DFT results

crystal & symmetry & functional & valence-band spin splitting [meV] & valence-band spin-splitting coefficient α [eV Å] & conduction band spin-splitting energy [meV] & spin-splitting coefficient α for conduction electrons [eV Å] \\
\hline
AgIn2AsS2 & I-4m2 & r2SCAN with spin–orbit coupling & 2 & 0.31 & 2 & 0.37 \\
SrAl2As2 (strontium aluminum arsenide) & P2/m & r2SCAN with spin–orbit coupling & 0.00 & 0.00 & 0.00 & 0.00 \\
SrSn2F6 (strontium tin fluoride) & C2/c & r2SCAN with spin–orbit coupling & 0.00 & 0.00 & 0.00 & 0.00 \\
Ra(H2S)(SH)2 & Pmc21 & r2SCAN with spin–orbit coupling & 2 & 0.15 & 1 & 0.08 \\